Q: What does DFT (r2SCAN) give for VRuAu in P4/nmm?
A: The total magnetic moment per formula unit is 0.00 μB.

Q: What does DFT (r2SCAN) give for thulium silver silicide (TmAgSi) in P$\bar{6}$2m, no. 189 (remark: 4f moments left out)?
A: The total magnetic moment per formula unit is 0.00 μB.

Q: What does DFT (r2SCAN) give for yttrium iridium germanide (Y$_{2}$Ir$_{2}$Ge) in C2/c, no. 15?
A: The total magnetic moment per formula unit is 0.00 μB.

Q: What does DFT (r2SCAN) give for barium scandium neptunium oxide (Ba$_{3}$Sc$_{2}$NpO$_{9}$) in P$\bar{3}$m1, no. 164?
A: The total magnetic moment per formula unit is 1.00 μB.

Q: What does DFT (r2SCAN) give for KCo4InAs4 in P4/mmm?
A: The total magnetic moment per formula unit is 0.00 μB.

Task: estimate the DFT (r2SCAN) result for chromium(III) sulfide in P$\bar{3}$1c, no. 163 (remark: the magnetic order is undecided).
Answer: total magnetic moment per formula unit 1.5 μB

Task: estimate the DFT (r2SCAN) result for Li$_{2}$La$_{3}$In$_{4}$ intermetallic in C2/m, no. 12.
Answer: total magnetic moment per formula unit 0.00 μB

Q: What does DFT (r2SCAN) give for titanium gallium germanide (Ti$_{4}$GaGe) in Pmma, no. 51 (remark: the magnetic order is undecided)?
A: The total magnetic moment per formula unit is 0.46 μB.